At the r²SCAN level, LaZn3As3 in No. 164 shows a volume of the unit cell of 627.5 Å³ and a number of formula units Z of 4.
According to LDA, HfRh4Zn2Ga in No. 123 has a unit-cell volume of 109.5 Å³, a number of atoms in the cell of 8 and a volume per atom of 13.68 Å³.
According to PET-OMat-S+D3(BJ) (machine-learned potential), Al6As5N in P31m has a unit-cell volume of 240.1 Å³ and a number of atoms in the cell of 12.
According to r²SCAN, Ba2LuSi2O2S4F3 in No. 123 has a cell volume (Z = 2) of 635.3 Å³ and a volume per atom of 22.69 Å³.
At the r²SCAN level, CaZnSi2P4 in I-4 shows a unit cell volume of 337.6 Å³ and a number of formula units Z of 2.
According to SCAN, vacancy-ordered double perovskite Cs2TeCl6 in No. 225 has a unit cell volume (Z = 4) of 1157 Å³.
According to PBE, InGaAlP3 in No. 156 has a volume of the conventional unit cell of 136.1 Å³ and a number of formula units Z of 1.
According to MEAM (force field), MnNi3Co in No. 107 has a unit-cell volume of 113.3 Å³ and a number of formula units Z of 2.
At the r²SCAN level, antiperovskite Mn3RhN shows a volume of the conventional unit cell of 60.55 Å³ and a number of formula units Z of 1.
At the r²SCAN level, HgSe in No. 217 shows a unit cell volume of 606.0 Å³, a number of formula units Z of 8 and a volume per atom of 37.88 Å³.
According to HSE06, MgAc2O4 in No. 139 has a unit-cell volume (14 atoms) of 203.6 Å³.
According to PBE, Cs3Ac2Br9 in P321 has a volume of the unit cell of 689.5 Å³, a number of formula units Z of 1 and a volume per atom of 49.25 Å³.
At the r²SCAN level, Th2Ir2Pt4Ga in C2 shows a cell volume of 336.1 Å³ and a number of atoms in the cell of 18.
According to EAM (force field), CoAg3 in P-6m2 has a unit cell volume (Z = 1) of 62.68 Å³ and a volume per atom of 15.67 Å³.
At the PET-MAD-S 1.6 (machine-learned potential) level, Ti8Pd in No. 139 shows a volume of the unit cell of 302.1 Å³ and a number of formula units Z of 2.
At the PBEsol level, Al2InGaO6 in R3 shows a cell volume (hexagonal axes) of 294.7 Å³ and a number of formula units Z of 3.
At the r²SCAN level, Tl2UO4 in I4/mmm shows a unit cell volume of 262.9 Å³ and a number of atoms in the cell of 14.
According to HSE06, delta-YH2 in No. 225 has a volume of the conventional unit cell (12 atoms) of 139.9 Å³ and a volume per atom of 11.65 Å³.
At the r²SCAN level, Pt2TiGe in No. 25 shows a volume of the conventional unit cell of 1339 Å³ and a number of atoms in the cell of 80.
At the revPBE+D3(BJ) level, KAlGeO4 in P63 shows a conventional cell volume (Z = 2) of 216.3 Å³ and a volume per atom of 15.45 Å³.
According to r²SCAN, Y3Co3Ga8 in Immm has a cell volume (28 atoms) of 476.8 Å³ and a volume per atom of 17.03 Å³.
At the PET-OMat-S (machine-learned potential) level, ZrCr2AlC2 in No. 194 shows a cell volume (12 atoms) of 145.5 Å³ and a volume per atom of 12.13 Å³.
At the r²SCAN level, CaHf4N6 in No. 63 shows a unit cell volume (44 atoms) of 556.6 Å³ and a volume per atom of 12.65 Å³.
According to HSE06, Mg2AgGaSe3S in No. 8 has a unit cell volume of 395.7 Å³ and a number of formula units Z of 2.
According to PET-MAD-S 1.6 (machine-learned potential), HfWN2 in No. 25 has a unit cell volume of 43.38 Å³ and a number of atoms in the cell of 4.
According to r²SCAN, KCo3CrO8 in No. 8 has a unit cell volume of 257.9 Å³, a number of formula units Z of 2 and a volume per atom of 9.920 Å³.
At the SevenNet-l3i5 (machine-learned potential) level, CeHf3Si4 in Pm shows a cell volume of 147.6 Å³ and a number of formula units Z of 1.
At the PBEsol level, Sr2Sn3O8 in No. 12 shows a unit cell volume (26 atoms) of 388.5 Å³.
According to PBEsol, Ce2HfN2S2 in No. 139 has a unit cell volume (14 atoms) of 245.4 Å³ and a volume per atom of 17.53 Å³.
At the HSE06 level, Li2InAlSe2S2 in C2 shows a conventional cell volume (16 atoms) of 362.4 Å³.
At the PBEsol level, Ta7Ir in Pm-3 shows a unit-cell volume (8 atoms) of 138.6 Å³ and a volume per atom of 17.33 Å³.
At the revPBE level, YScInN3 in No. 107 shows a conventional cell volume (Z = 2) of 162.1 Å³.